DFT results

With r²SCAN, we obtain for YNi2Cu2Zn (Cmmm) a magnetic moment of 0.00 μB per formula unit.
Calculations on Co3 Fe1 N1 (R-3m) with HSE (remark: another spin order may be lower) yield a magnetic moment of 8.12 μB per formula unit.
With AM05, we obtain for Ni4 O8 Si1 Sn1 (F-43m) (remark: another spin order may be lower) a magnetic moment of 8.00 μB per formula unit.
With r²SCAN, we obtain for In1 N2 Ni6 Tl1 (Fm-3m) a magnetic moment of 0.00 μB per formula unit.
With r2SCAN+rVV10, we obtain for Ir1 Ni3 Pt5 (P31m) (remark: another spin order may be lower) a magnetic moment of 5.48 μB per formula unit.
With HSE, we obtain for O8 S2 Sn1 (P-3) a magnetic moment of 0.00 μB per formula unit.
Calculations on Pd1 Re1 S2 Se2 (P3m1) with r²SCAN (remark: another spin order may be lower) yield a magnetic moment of 1.33 μB per formula unit.
With r²SCAN, we obtain for Ge6 Li2 O16 Zn3 (P21) a magnetic moment of 0.00 μB per formula unit.
With BLYP, we obtain for Mn1 Pd1 (P4/mmm) a magnetic moment of 0.00 μB per formula unit.
Calculations on Pb26NiS27 (R3m) with r2SCANh (remark: the magnetic order is undecided) yield a magnetic moment of 2.00 μB per formula unit.
Calculations on Al1 H2 Sc2 (I4/mmm) with r²SCAN yield a magnetic moment of 0.00 μB per formula unit.
With r²SCAN, we obtain for Mn3Co4 (I4/mmm) (remark: another spin order may be lower) a magnetic moment of 14.89 μB per formula unit.
With r2SCAN+rVV10, we obtain for Mo1 S10 Ta4 (Cm) (remark: the magnetic order is undecided) a magnetic moment of 1.88 μB per formula unit.
With r²SCAN, we obtain for As2 Cd2 Se2 Yb3 (R-3m) a magnetic moment of 0.00 μB per formula unit.
Calculations on Ag1 Cs1 F4 (I4/mcm) with r2SCAN+rVV10 yield a magnetic moment of 0.00 μB per formula unit.
With GGA-PBEsol, we obtain for Co1 Ru3 (P-6m2) (remark: doubtful) a magnetic moment of 0.00 μB per formula unit.
Calculations on Hg2 Sn2 Sr1 (C2/m) with r²SCAN yield a magnetic moment of 0.00 μB per formula unit.
With r²SCAN, we obtain for C5 Ga4 Nb2 (R-3m) a magnetic moment of 0.00 μB per formula unit.
Calculations on Cr5Ge3 (I4/mcm) with r2SCAN+rVV10 (remark: in its own antiferromagnetic order) yield a magnetic moment of 0.00 μB per formula unit.
With r²SCAN, we obtain for Cs6 Fe1 Ge2 O8 (P-1) (remark: another spin order may be lower) a magnetic moment of 3.99 μB per formula unit.
Calculations on Bi2 S2 Te1 (R3m) with r2SCAN+rVV10 yield a magnetic moment of 0.00 μB per formula unit.
With r²SCAN, we obtain for Cu1 Ni2 (I41/amd) (remark: another spin order may be lower) a magnetic moment of 1.15 μB per formula unit.
With r²SCAN, we obtain for Ni4 P2 Y1 (P42/mnm) a magnetic moment of 0.00 μB per formula unit.
With r²SCAN, we obtain for O4 Sn1 Ti1 (Pm) a magnetic moment of 0.00 μB per formula unit.
Calculations on O4 S3 Y4 (Amm2) with r2SCAN+rVV10 yield a magnetic moment of 0.00 μB per formula unit.
Calculations on Mo3 S8 Te6 W4 (R3) with r2SCAN+rVV10 yield a magnetic moment of 0.00 μB per formula unit.
With r²SCAN, we obtain for CrIr3 (P63/mmc) a magnetic moment of 0.99 μB per formula unit.
Calculations on Mn1 Rh1 (Pm-3m) with GGA-PBEsol (remark: other calculations of this phase find no net moment) yield a magnetic moment of 4.04 μB per formula unit.
Calculations on Br1 F2 Ge1 Na1 (P21/m) with r2SCAN+rVV10 yield a magnetic moment of 0.00 μB per formula unit.
Calculations on B2 Mn1 Rh5 Sc2 (P4/mbm) with r²SCAN (remark: the magnetic order is undecided) yield a magnetic moment of 4.23 μB per formula unit.
With r2SCAN+U, we obtain for alpha-Fe2O3 a magnetic moment of 0.00 μB per formula unit.
With GGA-PBEsol, we obtain for Co3 Ga1 (I4/mmm) a magnetic moment of 3.73 μB per formula unit.